Computed values

formula; symmetry; method; formation energy [eV/atom]
Cs2Te3; #36; r2SCAN+rVV10; -0.92